L12 Mg3Sn was studied in DFT (PBE), where its shear modulus equals 23 GPa and its Young's modulus equals 59 GPa. Li2NiSn2 (I4/mmm) was studied in r2SCAN meta-GGA, where its density equals 6.12 g/cm³, its energy above competing phases equals 152 meV/atom, its cohesive energy equals 3.05 eV/atom and its states at Fermi level equals 0.31 per eV per atom.